Calculated properties

Sb₄Te₃ (R-3m, #166) by rev-vdW-DF2 → volume of the unit cell (hexagonal axes) 675.8 Å³, number of atoms in the cell 21
SrTiO3 (P63/mmc) by r²SCAN → volume of the conventional unit cell 369.9 Å³, number of atoms in the cell 30
Sn₁₆Zn₁₅RhSb₃₂ (P-4, #81) by HSEsol → cell volume V 1966 Å³, number of atoms in the cell 64, volume per atom 30.72 Å³
In₄Au₃Sb₂ (Immm, #71) by PET-OMat-S (machine-learned potential) → unit cell volume 464.5 Å³, number of atoms in the cell 18
TiSiO₄ (titanium orthosilicate) (I4₁/a, #88) by MACE-MPA-0+D3(BJ) (machine-learned potential) → unit-cell volume (24 atoms) 213.1 Å³
Mg₆Se₂TeS₃ (P1, #1) by r²SCAN → cell volume 305.8 Å³, number of formula units Z 1
MnP₂O₆ (manganese(II) metaphosphate) (I4₁22, #98) by GGA-PBE → unit cell volume (Z = 4) 1088 Å³
CuBiO₂ (R-3m, #166) by r²SCAN → volume of the conventional unit cell (hexagonal axes) 206.4 Å³, number of formula units Z 3, volume per atom 17.20 Å³
TiMo2Al2 (P4/mbm) by HSE → unit cell volume 152.7 Å³, number of atoms in the cell 10
ErPm₂Tl₃Te₆ (C2/m, #12) by r2SCAN+rVV10 → conventional cell volume 834.7 Å³, number of atoms in the cell 24, volume per atom 34.78 Å³
Fe₆W₂C (Pmmm, #47) by r²SCAN → volume of the conventional unit cell (9 atoms) 108.4 Å³, volume per atom 12.04 Å³
YInB₂O₆ (R-3, #148) by HSE → volume of the unit cell (hexagonal axes, Z = 3) 334.8 Å³
NbU₂ (P6/mmm, #191) by PET-MAD-S 1.6 (machine-learned potential) → unit cell volume (3 atoms) 56.41 Å³
MoICl₆ (C2/m, #12) by r2SCAN+U+rVV10 → unit cell volume (Z = 2) 437.0 Å³
Pd₂HfMg (Cmmm, #65) by r²SCAN → cell volume V 139.2 Å³, number of atoms in the cell 8
Tl2IrBr2F4 (C2/m) by r2SCAN+rVV10 → unit cell volume 371.9 Å³, number of formula units Z 2
NaBS₂ (sodium metathioborate) (P2₁/c, #14) by GGA-PBEsol → unit cell volume (16 atoms) 398.4 Å³, volume per atom 24.90 Å³
Tl₂ZnTa (P4/mmm, #123) by BEEF-vdW → unit cell volume (Z = 1) 85.18 Å³
FeOF (iron oxyfluoride) (Pmn2₁, #31) by r2SCAN+U → cell volume V 66.30 Å³, number of formula units Z 2
In3GaS6 (R3) by GGA-PBE → unit-cell volume (hexagonal axes) 654.6 Å³, number of formula units Z 3, volume per atom 21.82 Å³
CdRhMg₄ (P4/mmm, #123) by SCAN+rVV10 → volume of the unit cell 110.3 Å³, number of atoms in the cell 6, volume per atom 18.39 Å³
Pd₂Si₃Ge (Pn-3m, #224) by r²SCAN → unit-cell volume 198.5 Å³, number of formula units Z 2
SnNiAu (P-62m, #189) by r2SCAN+rVV10 → unit cell volume (9 atoms) 149.3 Å³
InZr₅ (Cmmm, #65) by r²SCAN → cell volume (Z = 2) 273.2 Å³